r2SCAN predicts that TaMo6 intermetallic [I4/mmm] has an unscreened Drude plasma energy of 6.29 eV, a smallest principal Drude plasma energy ħω_p of 6.09 eV, a lowest plasmon excitation energy of 11.04 eV, a Q_LSP (−ε′/ε″) at 633 nm of 0.07, a total solar absorptance of an opaque surface of 34 % and a visible light transmission (VLT) through a 10 nm film of 15 %. r²SCAN+U predicts that Fe3Cr2Ti(PO4)6 [P1] has a m_e* (DOS) of 4.7 m0, a N_C (300 K) of 2.5e+20 per cm³, an energy distance to the next-lowest conduction band with the same spin orientation of 0.06 eV, an E_CBM(opposite spin) − E_CBM of 0.30 eV, a hole effective mass of 16 m0 and a m*_DOS,h of 9.2 m0. r²SCAN+rVV10 gives hexagonal Nb4AlC3(0001) with a hexagonal Sc5Ge3(0001) overlayer an interfacial work of separation of 3.41 J m⁻², a shortest interfacial contact distance of 2.72 Å and a Φ(Sc5Ge3) − Φ(Nb4AlC3) of -0.33 eV. r2SCAN gives Cr3MnPt12 [P4/mmm] a density of states at the Fermi level with spin-orbit coupling of 1.05 per eV per atom and a cohesion energy calculated with SO coupling of 5.08 eV per atom. r²SCAN+rVV10 with HSE06 band edges predicts that monolayer InSe on Rh(111) (remark: this method failed a lab check: a barrier's change between two contacts, against spectra) has a Schottky barrier to the conduction band of 0.50 eV and a Schottky barrier to the valence band of 1.912 eV. r2SCAN gives HoZn3 intermetallic [Pnma] a resistivity ρ_a at T = 300 K of 34 μΩ·cm, a 300 K resistivity in the b direction of 28 μΩ·cm and a resistivity parallel to c at 300 K of 50 μΩ·cm. r2SCAN predicts that the lanthanum gallium antimonide LaGa2Sb [P4/mmm] has a ΔH_f of -0.60 eV per atom. r2SCAN predicts that Y2S3 [Fddd] (-2% biaxial strain in the (001) plane) has an electron effective mass m* of 0.45 m0. r²SCAN + spin-orbit coupling gives BaSrMgAsP [Cmc21] an undoped electrical conductivity over relaxation time along the a axis at 600 K of 3e-05 ×10¹⁸ per Ω m s, an undoped electrical conductivity over relaxation time along the a axis at 900 K of 0.0039 ×10¹⁸ per Ω m s, a conductivity-to-relaxation-time ratio (undoped, b direction, 600 K) of 8.4e-06 ×10¹⁸ per Ω m s, a conductivity-to-relaxation-time ratio (undoped, b direction, 900 K) of 0.0010 ×10¹⁸ per Ω m s, an intrinsic c-axis conductivity normalised by the relaxation time τ at 600 K of 1.5e-05 ×10¹⁸ per Ω m s and an intrinsic c-axis conductivity normalised by the relaxation time τ at 900 K of 0.0018 ×10¹⁸ per Ω m s. r²SCAN+rVV10 gives the niobium molybdenum oxide Nb2MoO7 [C2/c] (remark: the magnetic order is undecided) a maximum magnetic moment on an individual atom of 1.10 μ_B, a J_s of 0.20 T, a Fermi-level spin polarization magnitude of 100 % and a magnetic energy difference ΔE = E_other − E_FM (lowest-energy other order) of 1 meV per magnetic atom. r2SCAN predicts that HoPt4In intermetallic [F-43m] has a volume of 18.1 Å3/atom. r²SCAN+rVV10 predicts that AlPSe3 [C2/m] has a hole mass along the b-axis of 0.20 m0. r2SCAN predicts that SrAgAs [P-62m] has a NN Ag–As separation of 2.87 Å and a NN Sr–As separation of 3.09 Å. r2SCAN predicts that double perovskite Ca2ScNbO6 has an elastic modulus c11 of 276 GPa, an elastic modulus c12 of 120 GPa, an elastic modulus c13 of 94.5 GPa, an elastic modulus c22 of 304 GPa, an elastic modulus c23 of 95.1 GPa and an elastic modulus c33 of 300 GPa. r2SCAN gives CdZnSeS [P3m1] a maximum polar-mode LO frequency ω_LO of 305 1/cm. r²SCAN+rVV10 predicts that C12H13NO [P21] has a NN H–N separation of 1.01 Å, a NN C–H separation of 1.08 Å, a NN C–O separation of 1.24 Å, a minimum C–C interatomic distance of 1.36 Å and a NN C–N separation of 1.37 Å. HSE06 gives Hf8VMo intermetallic [P21/m] (2 + 2 superlattice) a net spin moment of 0.23 μ_B/atom. r2SCAN predicts that the thallium gallium chromium oxide Tl2GaCrO6 [C2/m] has a main component V_zz of the EFG tensor at Tl of -24.9 ×10²¹ V/m², an EFG asymmetry (Tl) of 0.26, a main component V_zz of the EFG tensor at Ga of 4.78 ×10²¹ V/m², an EFG asymmetry (Ga) of 0.03, a magnitude of e²qQ/h at the Ga site of 19.7 MHz and a highest pure quadrupole resonance frequency of gallium of 9.87 MHz. r²SCAN+rVV10 gives C4H16CoN11O3 [C2/c] an energy above the ground-state hull of 275 meV atom⁻¹, a cohesive energy of the solid of 4.03 eV per atom and a calculated density of 1.88 g cm⁻³. r²SCAN+rVV10 gives the potassium lanthanum praseodymium selenide K4La3PrSe8 [R-3m] a volume of 31.6 Å3/atom. r²SCAN+rVV10 predicts that Au3Sn intermetallic [I4/mmm] has an optical reflectivity at a wavelength of 589 nm of 75.86 %, an index of refraction at 589 nm of 2.017, a k (589 nm) of 4.931, an index of refraction at 193 nm of 1.289 and a k (193 nm) of 1.834. r2SCAN gives Ba3AlHO4 [Pnma] a hydrogen 1s occupation number per atom of 1.6 and a VBM-referenced center of mass of the occupied H 1s partial DOS of -0.63 eV. r²SCAN+rVV10 shifted to the HSE06 gap predicts that the lanthanum uranium selenide La2USe5 [Pnma] has an index of refraction along a at a wavelength of 589 nm of 3.01, a n_b(589 nm) of 3.30 and a n (E ∥ c, λ = 589 nm) of 3.07. r2SCAN gives the calcium manganese arsenide CaMn2As2 [P-3m1] (+3% biaxial strain in the (0001) plane, other dimensions held) (remark: not the ground state) a lowest Γ-point phonon frequency excluding acoustic modes (imaginary reported as negative) of 87.25 1/cm.